1. Pt2InS3 (R-3m, No. 166): r2SCAN cell volume V (hexagonal axes) 784.8 Å³, number of atoms in the cell 36, volume per atom 21.80 Å³
2. LaMnNi4 (P-6m2): r2SCAN unit-cell volume 88.32 Å³, number of formula units Z 1, volume per atom 14.72 Å³